Computed values

| crystal | space group | system | method | remark | calculated electronic band gap [eV] | experimental value |
|---|---|---|---|---|---|---|
| cristobalite-type boron phosphate | #82 | - | HSE | - | 9.52 | - |
| CoNiZnGe | #119 | - | HSE | - | 0.00 | - |
| Rb2KVH6 | #225 | - | HSE | - | 3.16 | - |
| rhombohedral bismuth triselenide | - | - | PBE+D3 | - | 0.18 | band gap 0.27 eV (tetradymite, 298 K) |
| gold trichloride (AuCl3) | #14 | +4.5% shear deformation between [001] and [010] | DFT-LDA | - | 1.05 | - |
| In2Ga4PAs5 | #25 | - | B3LYP | - | 0.79 | - |
| Y2As | P4/nmm | - | GGA-PBEsol | - | 0.00 | - |
| CsErNb6Br18 | P-31c | - | HSE | 4f levels left out | 1.37 | - |
| MgLa2Li3Al4 | #115 | - | HSE | - | 0.00 | - |
| ordered Rb0.5Cs0.5Br | #166 | - | GW (G₀W₀@r2SCAN) | - | 7.02 | - |
| Ca2Al4Si5O18 | #66 | - | HSE | - | 6.52 | - |
| Ac2HfN2Se2 | I4/mmm | - | HSE | - | 2.00 | - |
| Sn4(C2O4)(PO4)2 | P21/c | - | r²SCAN | - | 2.43 | - |
| CaLaAuSSe2 | #63 | at 4 gigapascals | M08-SO | - | 4.03 | - |
| EuRhSiN | P4/nmm | - | HSE | - | 0.00 | - |
| Na2Zn3(SeO3)4 | #15 | - | HSE | - | 5.30 | - |
| Pr2SiO4(CN2) | #2 | - | r2SCANh | 4f levels left out | 5.02 | - |
| CaTiIrGa | #216 | - | HSE | - | 1.27 | - |
| Ag6Zn2Si | #44 | - | r²SCAN | - | 0.00 | - |
| AuPd | #51 | constrained to the AuAg lattice | HSE12s | - | 0.00 | - |
| Cs2Li2PaSe4 | #12 | - | HSE | - | 2.22 | - |
| SrCa4Bi2O2 | #25 | - | SCAN | - | 0.67 | - |
| Na2MgUS4 | P2/m | - | r²SCAN | - | 0.46 | - |
| AuIrS2 | P63/mmc | - | HSE | - | 2.07 | - |